[r2SCAN and r2SCAN+rVV10] MgHg2CdTe4 (space group I-42m) (remark: signs depend on the cell's orientation): ionic contribution to the electro-optic coefficient r41 = -5.38 pm/V, ionic contribution to the electro-optic coefficient r63 = -1.80 pm/V
[r2SCAN] orthorhombic Na₂PdS₂ (space group Cmc2₁, no. 36) (remark: signs depend on the cell's orientation): ionic contribution to the electro-optic coefficient r51 = -0.69 pm/V, ionic contribution to the electro-optic coefficient r33 = 2.66 pm/V, ionic contribution to the electro-optic coefficient r13 = 0.09 pm/V, ionic contribution to the electro-optic coefficient r23 = -1.23 pm/V, ionic contribution to the electro-optic coefficient r42 = -0.09 pm/V
[r2SCAN] hexagonal tungsten dinitride (space group P6₄22, no. 181) (remark: signs depend on the cell's orientation): ionic contribution to the electro-optic coefficient r41 = -0.60 pm/V
[r2SCAN] chalcopyrite MgSiP2 (space group I-42d) (remark: signs depend on the cell's orientation): ionic contribution to the electro-optic coefficient r63 = 0.33 pm/V, ionic contribution to the electro-optic coefficient r41 = 0.26 pm/V
[r2SCAN and r2SCAN+rVV10] orthorhombic AsPS₃ (space group Ima2, no. 46) (remark: signs depend on the cell's orientation): ionic contribution to the electro-optic coefficient r33 = 0.81 pm/V, ionic contribution to the electro-optic coefficient r42 = -2.12 pm/V, ionic contribution to the electro-optic coefficient r51 = -0.46 pm/V, ionic contribution to the electro-optic coefficient r23 = 0.36 pm/V, ionic contribution to the electro-optic coefficient r13 = 0.19 pm/V
[r2SCAN] orthorhombic lead antimonate (space group Ima2, no. 46) (remark: signs depend on the cell's orientation): ionic contribution to the electro-optic coefficient r23 = 1.87 pm/V, ionic contribution to the electro-optic coefficient r33 = 1.69 pm/V, ionic contribution to the electro-optic coefficient r42 = 0.71 pm/V, ionic contribution to the electro-optic coefficient r13 = 0.61 pm/V, ionic contribution to the electro-optic coefficient r51 = 0.42 pm/V
[r2SCAN] orthorhombic MgBeO₂ (space group Pna2₁, no. 33) (remark: signs depend on the cell's orientation): ionic contribution to the electro-optic coefficient r33 = 1.78 pm/V, ionic contribution to the electro-optic coefficient r51 = -0.76 pm/V, ionic contribution to the electro-optic coefficient r13 = -0.74 pm/V, ionic contribution to the electro-optic coefficient r23 = -0.88 pm/V, ionic contribution to the electro-optic coefficient r42 = -0.58 pm/V
[r2SCAN] Ag3(SO4)F (space group P-43m) (remark: signs depend on the cell's orientation): ionic contribution to the electro-optic coefficient r41 = -0.25 pm/V
[r2SCAN and r2SCAN+rVV10] chalcopyrite silver gallium selenide (remark: signs depend on the cell's orientation): ionic contribution to the electro-optic coefficient r41 = -0.86 pm/V, ionic contribution to the electro-optic coefficient r63 = -0.58 pm/V
[r2SCAN and r2SCAN+rVV10] In2Te2S (space group Imm2) (remark: signs depend on the cell's orientation): ionic contribution to the electro-optic coefficient r51 = 6.55 pm/V, ionic contribution to the electro-optic coefficient r13 = 1.20 pm/V, ionic contribution to the electro-optic coefficient r23 = -0.19 pm/V, ionic contribution to the electro-optic coefficient r42 = 0.58 pm/V, ionic contribution to the electro-optic coefficient r33 = 0.19 pm/V
[r2SCAN] rhombohedral CaAl₂As₂O₇ (space group R32, no. 155) (remark: signs depend on the cell's orientation): ionic contribution to the electro-optic coefficient r11 = -0.24 pm/V, ionic contribution to the electro-optic coefficient r41 = -0.13 pm/V
[r2SCAN] orthorhombic ordered Mg₀.₅Zn₀.₅F₂ (space group Pnc2, no. 30) (remark: signs depend on the cell's orientation): ionic contribution to the electro-optic coefficient r23 = -0.37 pm/V, ionic contribution to the electro-optic coefficient r51 = 0.34 pm/V, ionic contribution to the electro-optic coefficient r42 = -0.11 pm/V, ionic contribution to the electro-optic coefficient r13 = 0.06 pm/V, ionic contribution to the electro-optic coefficient r33 = -0.02 pm/V
[r2SCAN and r2SCAN+rVV10] monoclinic CaGeSe₂ (space group Pm, no. 6) (remark: signs depend on the cell's orientation): ionic contribution to the electro-optic coefficient r62 = -55.6 pm/V, ionic contribution to the electro-optic coefficient r33 = 13.8 pm/V, ionic contribution to the electro-optic coefficient r11 = -8.91 pm/V, ionic contribution to the electro-optic coefficient r21 = -0.84 pm/V, ionic contribution to the electro-optic coefficient r31 = 4.31 pm/V, ionic contribution to the electro-optic coefficient r13 = -3.11 pm/V
[r2SCAN] BeSO4 (space group I-4) (remark: signs depend on the cell's orientation): ionic contribution to the electro-optic coefficient r63 = -0.07 pm/V, ionic contribution to the electro-optic coefficient r41 = -0.03 pm/V, ionic contribution to the electro-optic coefficient r13 = -0.24 pm/V, ionic contribution to the electro-optic coefficient r51 = -0.14 pm/V
[r2SCAN] triclinic La₃Y₅O₁₂ (space group P1, no. 1) (remark: signs depend on the cell's orientation): ionic contribution to the electro-optic coefficient r11 = 0.31 pm/V, ionic contribution to the electro-optic coefficient r43 = -0.20 pm/V, ionic contribution to the electro-optic coefficient r22 = 0.21 pm/V, ionic contribution to the electro-optic coefficient r32 = -0.10 pm/V, ionic contribution to the electro-optic coefficient r13 = 0.17 pm/V, ionic contribution to the electro-optic coefficient r53 = -0.11 pm/V
[r2SCAN] tetragonal AgAl₃As₂Se₂ (space group P-4m2, no. 115) (remark: signs depend on the cell's orientation): ionic contribution to the electro-optic coefficient r51 = -0.24 pm/V, ionic contribution to the electro-optic coefficient r13 = 0.20 pm/V
[r2SCAN] tetragonal Ca₂GeB₂O₇ (space group P-42₁m, no. 113) (remark: signs depend on the cell's orientation): ionic contribution to the electro-optic coefficient r63 = -0.09 pm/V, ionic contribution to the electro-optic coefficient r41 = -0.06 pm/V
[r2SCAN] monoclinic magnesium iodate (space group P2₁, no. 4) (remark: signs depend on the cell's orientation): ionic contribution to the electro-optic coefficient r22 = 5.64 pm/V, ionic contribution to the electro-optic coefficient r43 = 3.41 pm/V, ionic contribution to the electro-optic coefficient r32 = 3.42 pm/V, ionic contribution to the electro-optic coefficient r61 = 2.84 pm/V, ionic contribution to the electro-optic coefficient r12 = 2.75 pm/V, ionic contribution to the electro-optic coefficient r63 = 1.17 pm/V
[r2SCAN] rhombohedral ScWN₃ (space group R3c, no. 161) (remark: signs depend on the cell's orientation): ionic contribution to the electro-optic coefficient r33 = 9.05 pm/V, ionic contribution to the electro-optic coefficient r51 = 9.27 pm/V, ionic contribution to the electro-optic coefficient r13 = 3.22 pm/V, ionic contribution to the electro-optic coefficient r22 = 0.89 pm/V
[r2SCAN] Li2SiF6 (space group P321) (remark: signs depend on the cell's orientation): ionic contribution to the electro-optic coefficient r11 = 0.12 pm/V, ionic contribution to the electro-optic coefficient r41 = -0.01 pm/V
[r2SCAN] orthorhombic La₂O₂(O₂) (space group Amm2, no. 38) (remark: signs depend on the cell's orientation): ionic contribution to the electro-optic coefficient r13 = 2.41 pm/V, ionic contribution to the electro-optic coefficient r42 = -0.74 pm/V, ionic contribution to the electro-optic coefficient r33 = 1.64 pm/V, ionic contribution to the electro-optic coefficient r51 = 0.57 pm/V, ionic contribution to the electro-optic coefficient r23 = 0.92 pm/V
[r2SCAN] orthorhombic CdBeO₂ (space group Pna2₁, no. 33) (remark: signs depend on the cell's orientation): ionic contribution to the electro-optic coefficient r33 = 1.06 pm/V, ionic contribution to the electro-optic coefficient r13 = -0.88 pm/V, ionic contribution to the electro-optic coefficient r51 = -0.74 pm/V, ionic contribution to the electro-optic coefficient r23 = -0.93 pm/V, ionic contribution to the electro-optic coefficient r42 = -0.68 pm/V
[r2SCAN] CdSiAsP (space group I212121) (remark: signs depend on the cell's orientation): ionic contribution to the electro-optic coefficient r63 = 0.08 pm/V, ionic contribution to the electro-optic coefficient r41 = -0.02 pm/V, ionic contribution to the electro-optic coefficient r52 = -0.17 pm/V
[r2SCAN] monoclinic Cu₂CdSiTeS₃ (space group Cm, no. 8) (remark: signs depend on the cell's orientation): ionic contribution to the electro-optic coefficient r51 = -0.92 pm/V, ionic contribution to the electro-optic coefficient r13 = -0.15 pm/V, ionic contribution to the electro-optic coefficient r11 = -0.47 pm/V, ionic contribution to the electro-optic coefficient r31 = -0.37 pm/V, ionic contribution to the electro-optic coefficient r53 = -0.31 pm/V, ionic contribution to the electro-optic coefficient r33 = 0.45 pm/V